DFT results

Zn₂IrEu [Cmcm] | r2SCAN+U | energy of the trivalent state above the divalent one: 0.42 eV per ion | shrinkage in volume from the divalent to the trivalent state: 10.1 %